monoclinic CdPb3Se2STe in Cm | DFT (PBEsol) | bulk elastic modulus 29 GPa
beta-hexaboron monoxide | DFT (r2SCAN) | bulk elastic modulus 236 GPa; vs experiment: B6O (R-3m): bulk modulus 181 GPa
CoSn2 in C2/m | DFT (r2SCAN) | bulk elastic modulus 60 GPa
tetragonal Pt4Se3S in I-42m | DFT (PBEsol) | bulk elastic modulus 126 GPa
tetragonal BaYAu2 in P4/mmm | hybrid DFT (HSE06) | bulk elastic modulus 52 GPa
tetragonal Ti2WSn in P4/mmm | DFT (r2SCAN) | bulk elastic modulus 157 GPa
tetragonal PNbO4 in I4_1/a | SevenNet-0 (machine-learned potential) | bulk elastic modulus 110 GPa
monoclinic Sc6P3TeSe2 in C2/m | DFT (PBEsol) | bulk elastic modulus 92 GPa
hexagonal NbWIr6 in P-6m2 | DFT (r2SCAN) | bulk elastic modulus 360 GPa
cubic MnRu2Li in Fm-3m | MACE-MPA-0 (machine-learned potential) (remark: not the ground state) | bulk elastic modulus 159 GPa
cubic TiIrZnAl in F-43m | PET-OMat-S (machine-learned potential) | bulk elastic modulus 166 GPa
monoclinic ruthenium monosilicide (RuSi) in P2_1/c | DFT (r2SCAN) | bulk elastic modulus 212 GPa
CaLu2HfSe6 in Cmcm | DFT (r2SCAN) | bulk elastic modulus 40 GPa
tetragonal BaScTe2F in P4/mmm | r2SCAN+rVV10 | bulk elastic modulus 56 GPa
tetragonal Y2Au4InAl3 in P-4m2 | DFT (r2SCAN) | bulk elastic modulus 107 GPa
monoclinic PdPtBi in C2/m | DFT (r2SCAN) | bulk elastic modulus 89 GPa